Calculated properties

Within PBEsol, TaMoN2 (space group P-3m1) is found to have a unit cell volume of 40.76 Å³ and a number of atoms in the cell of 4. Within rev-vdW-DF2, PtSeS (space group P3m1, No. 156) is found to have a volume of the unit cell (3 atoms) of 57.55 Å³. Within HSE06, InAl4N2P3 (space group R3m, No. 160) is found to have a unit cell volume (hexagonal axes, 30 atoms) of 515.1 Å³. Within PBEsol, Ta2TiMo3 (space group P4/mmm) is found to have a cell volume of 96.04 Å³, a number of atoms in the cell of 6 and a volume per atom of 16.01 Å³. Within r2SCAN+rVV10, Mo3N4Te7I4 (space group P1) is found to have a unit cell volume of 586.4 Å³ and a number of atoms in the cell of 18. YPt5 (space group P6/mmm, No. 191) was studied in r2SCAN, where its conventional cell volume equals 109.0 Å³ and its number of formula units Z equals 1. BaBr3 (space group P-1, No. 2) was studied in r2SCAN+SOC, where its conventional cell volume equals 324.5 Å³ and its number of formula units Z equals 2. Within LAK, zircon GdVO4 is found to have a unit cell volume of 337.2 Å³, a number of formula units Z of 4 and a volume per atom of 14.05 Å³. ZnSiN2 (space group P3m1) was studied in PBE+D3(BJ), where its unit cell volume (Z = 1) equals 42.27 Å³. Within r2SCAN+U, PbCuTe2O7 (space group Pbcm, No. 57) is found to have a volume of the unit cell (Z = 4) of 599.7 Å³ and a volume per atom of 13.63 Å³. Rb2PoCl6 (space group Fm-3m, No. 225) was studied in LDA, where its unit cell volume equals 994.2 Å³, its number of formula units Z equals 4 and its volume per atom equals 27.62 Å³. BaMoAsO6 (space group P312, No. 149) was studied in r2SCAN, where its conventional cell volume (9 atoms) equals 130.7 Å³ and its volume per atom equals 14.52 Å³. BaHfS3 (space group P6_3/mmc, No. 194) was studied in PET-OMat-S (machine-learned potential), where its cell volume equals 257.7 Å³ and its number of atoms in the cell equals 10. Rb2NaMoF6 (space group Fm-3m, No. 225) was studied in r2SCAN, where its cell volume equals 636.4 Å³ and its number of formula units Z equals 4. Within r2SCAN+rVV10, Cs2KTl2Br7 (space group I4/mmm, No. 139) is found to have a cell volume V of 942.5 Å³ and a number of atoms in the cell of 24. Within rVV10, C10H8BrNO2S (space group P-1, No. 2) is found to have a unit cell volume (Z = 2) of 529.6 Å³ and a volume per atom of 11.51 Å³. Within r2SCAN, TaFe2 (space group Fd-3m, No. 227) (remark: doubtful) is found to have a unit cell volume (24 atoms) of 321.8 Å³. Ta3NbC4 (space group P-6m2, No. 187) was studied in r2SCAN, where its conventional cell volume (8 atoms) equals 104.9 Å³. Within r2SCAN, LiGa (space group Fd-3m, No. 227) is found to have a unit cell volume (16 atoms) of 234.8 Å³. Within LDA, Ta3NbHf2C6 (space group P3m1, No. 156) is found to have a volume of the conventional unit cell of 134.5 Å³ and a number of formula units Z of 1. Within LDA, AuGaBrI3 (space group P1) is found to have a cell volume (Z = 1) of 201.9 Å³. Gd2Si2O7 (space group P2_1/c, No. 14) was studied in BEEF-vdW, where its unit-cell volume equals 546.9 Å³ and its number of atoms in the cell equals 44. Within r2SCAN, V3MoMn4 (space group Pmmm, No. 47) is found to have a conventional cell volume (8 atoms) of 109.2 Å³. Within r2SCAN, VRhAu (space group Cmcm, No. 63) is found to have a unit cell volume (Z = 4) of 179.9 Å³ and a volume per atom of 14.99 Å³. Within r2SCAN, HfAuAl (space group F-43m) is found to have a cell volume (12 atoms) of 244.1 Å³. Ni3Se8 (space group R-3, No. 148) was studied in PBEsol, where its unit cell volume (hexagonal axes) equals 585.4 Å³ and its number of atoms in the cell equals 33. Ag2NbAsO6 (space group P-1, No. 2) was studied in SevenNet-l3i5 (machine-learned potential), where its cell volume V equals 306.7 Å³ and its number of atoms in the cell equals 20. Within rSCAN, NbSn (space group P2_13, No. 198) is found to have a volume of the unit cell of 161.2 Å³ and a number of atoms in the cell of 8. TiZr3SSe7 (space group P3m1) was studied in r2SCAN+D3(BJ), where its volume of the unit cell equals 291.2 Å³, its number of formula units Z equals 1 and its volume per atom equals 24.27 Å³. CoSc7I12 (space group R-3, No. 148) was studied in r2SCAN+U, where its cell volume (hexagonal axes) equals 2024 Å³ and its number of atoms in the cell equals 60. Mo3In (space group P4/mmm) was studied in LDA, where its unit cell volume (4 atoms) equals 65.81 Å³. KSnSb (space group P63mc) was studied in HSE06, where its volume of the unit cell (6 atoms) equals 221.2 Å³.